When zircon-type lutetium orthovanadate (LuVO4) is calculated with r2SCAN, quasi-harmonic to first order, at constant pressure, with the electrons' part, if any, the heat capacity at constant pressure at 300 K (r2SCAN) is 111.6 J/(mol K).
When WTc2Si (Fm-3m, #225) is calculated with r2SCAN, quasi-harmonic to first order, at constant pressure, with the electrons' part, if any, the heat capacity at constant pressure at 300 K (r2SCAN) is 93.2 J/(mol K).
We ran r2SCAN, quasi-harmonic to first order, at constant pressure, with the electrons' part, if any on HfZr2C2 (C2/m) and found that its heat capacity at constant pressure at 300 K (r2SCAN) is 101.5 J/(mol K).
Measurements on TiNi (phase not stated) find a heat capacity of 46.75 J/(mol K) (298 K). When B33 nitinol (TiNi) (Cmcm, #63) is calculated with r2SCAN, quasi-harmonic to first order, at constant pressure, with the electrons' part, if any, the heat capacity at constant pressure at 300 K (r2SCAN) is 47.8 J/(mol K).
When LuZrO3F (P21, #4) is calculated with r2SCAN, quasi-harmonic to first order, at constant pressure, with the electrons' part, if any, the heat capacity at constant pressure at 300 K (r2SCAN) is 120.0 J/(mol K).
Experimentally, CaAl2O4 (P21/c) has a heat capacity of 118 J/(mol K) (powder, 298 K, adiabatic calorimetry). We ran r2SCAN, quasi-harmonic to first order, at constant pressure, with the electrons' part, if any on calcium ferrite-type CaAl2O4 (Pnma, #62) and found that its heat capacity at constant pressure at 300 K (r2SCAN) is 123.9 J/(mol K).
When MgVO3 (Cmcm, #63) is calculated with r2SCAN, quasi-harmonic to first order, at constant pressure, with the electrons' part, if any, the heat capacity at constant pressure at 300 K (r2SCAN) is 90.0 J/(mol K).
When ScInTe3 (R3m, #160) is calculated with r2SCAN+rVV10, quasi-harmonic to first order, at constant pressure, with the electrons' part, if any, the heat capacity at constant pressure at 300 K (r2SCAN) is 121.5 J/(mol K).
When HfZr4C4 (P-1, #2) is calculated with r2SCAN, quasi-harmonic to first order, at constant pressure, with the electrons' part, if any, the heat capacity at constant pressure at 300 K (r2SCAN) is 178.2 J/(mol K).
When ZrMoN (P4/nmm, #129) is calculated with r2SCAN, quasi-harmonic to first order, at constant pressure, with the electrons' part, if any, the heat capacity at constant pressure at 300 K (r2SCAN) is 63.6 J/(mol K).
We ran r2SCAN, quasi-harmonic to first order, at constant pressure, with the electrons' part, if any on HfNF (P21/c) and found that its heat capacity at constant pressure at 300 K (r2SCAN) is 59.4 J/(mol K).
We ran r2SCAN, quasi-harmonic to first order, at constant pressure, with the electrons' part, if any on ZrW2N4 (Cc, #9) and found that its heat capacity at constant pressure at 300 K (r2SCAN) is 121.8 J/(mol K).
When barium magnesium fluoride (BaMgF4) (Cmc21, #36) is calculated with r2SCAN, quasi-harmonic to first order, at constant pressure, with the electrons' part, if any, the heat capacity at constant pressure at 300 K (r2SCAN) is 132.6 J/(mol K).
When barium tetragermanate (BaGe4O9) (P321, #150) is calculated with r2SCAN, quasi-harmonic to first order, at constant pressure, with the electrons' part, if any, the heat capacity at constant pressure at 300 K (r2SCAN) is 252 J/(mol K).
We ran r2SCAN, quasi-harmonic to first order, at constant pressure, with the electrons' part, if any on Y2HfO5 (Cmcm, #63) and found that its heat capacity at constant pressure at 300 K (r2SCAN) is 158.4 J/(mol K).
When Mg5Pd10Si16 (F-43m, #216) is calculated with r2SCAN, quasi-harmonic to first order, at constant pressure, with the electrons' part, if any, the heat capacity at constant pressure at 300 K (r2SCAN) is 704 J/(mol K).
We ran r2SCAN, quasi-harmonic to first order, at constant pressure, with the electrons' part, if any on Mg6Cu16Si7 (Fm-3m, #225) and found that its heat capacity at constant pressure at 300 K (r2SCAN) is 690 J/(mol K).
We ran r2SCAN, quasi-harmonic to first order, at constant pressure, with the electrons' part, if any on Li4RuGa2 (R-3m, #166) and found that its heat capacity at constant pressure at 300 K (r2SCAN) is 158.9 J/(mol K).
When BeB2O4 (Cc, #9) is calculated with r2SCAN, quasi-harmonic to first order, at constant pressure, with the electrons' part, if any, the heat capacity at constant pressure at 300 K (r2SCAN) is 80.5 J/(mol K).
We ran r2SCAN, quasi-harmonic to first order, at constant pressure, with the electrons' part, if any on SrSmAl3O7 (Cmm2) and found that its heat capacity at constant pressure at 300 K (r2SCAN) is 215 J/(mol K).
When Th2N2Te (I4/mmm, #139) is calculated with r2SCAN, quasi-harmonic to first order, at constant pressure, with the electrons' part, if any, the heat capacity at constant pressure at 300 K (r2SCAN) is 107.5 J/(mol K).
We ran r2SCAN, quasi-harmonic to first order, at constant pressure, with the electrons' part, if any on Ag2Au3 (P4/m, #83) and found that its heat capacity at constant pressure at 300 K (r2SCAN) is 129.5 J/(mol K).
We ran r2SCAN, quasi-harmonic to first order, at constant pressure, with the electrons' part, if any on Nb3Te4 (P63/m, #176) and found that its heat capacity at constant pressure at 300 K (r2SCAN) is 170.8 J/(mol K).
We ran r2SCAN, quasi-harmonic to first order, at constant pressure, with the electrons' part, if any on ZrInSn (Cmcm, #63) and found that its heat capacity at constant pressure at 300 K (r2SCAN) is 75.0 J/(mol K).
When Sc5Se6 (C2/m) is calculated with r2SCAN, quasi-harmonic to first order, at constant pressure, with the electrons' part, if any, the heat capacity at constant pressure at 300 K (r2SCAN) is 267 J/(mol K).
We ran r2SCAN+rVV10, quasi-harmonic to first order, at constant pressure, with the electrons' part, if any on TaBSe (R-3m, #166) and found that its heat capacity at constant pressure at 300 K (r2SCAN) is 61.2 J/(mol K).
We ran r2SCAN, quasi-harmonic to first order, at constant pressure, with the electrons' part, if any on Nb3AsTe3 (P63/m, #176) and found that its heat capacity at constant pressure at 300 K (r2SCAN) is 170.1 J/(mol K).
When ZnAl2GeN4 (I-42m, #121) is calculated with r2SCAN+rVV10, quasi-harmonic to first order, at constant pressure, with the electrons' part, if any, the heat capacity at constant pressure at 300 K (r2SCAN) is 131.2 J/(mol K).
When UB2 (P6/mmm) is measured, the heat capacity is 55.8 J/(mol K) (298 K). When UB2 (P6/mmm) is calculated with r2SCAN, quasi-harmonic to first order, at constant pressure, with the electrons' part, if any, the heat capacity at constant pressure at 300 K (r2SCAN) is 52.8 J/(mol K).
We ran r2SCAN+rVV10, quasi-harmonic to first order, at constant pressure, with the electrons' part, if any on K3Na3Bi2 (P-3m1) and found that its heat capacity at constant pressure at 300 K (r2SCAN) is 201.6 J/(mol K).
When Hf6C2N5 (C2/m) is calculated with r2SCAN, quasi-harmonic to first order, at constant pressure, with the electrons' part, if any, the heat capacity at constant pressure at 300 K (r2SCAN) is 256 J/(mol K).
When La2Ni4AlSi3 (P-4m2, #115) is calculated with r2SCAN, quasi-harmonic to first order, at constant pressure, with the electrons' part, if any, the heat capacity at constant pressure at 300 K (r2SCAN) is 238 J/(mol K).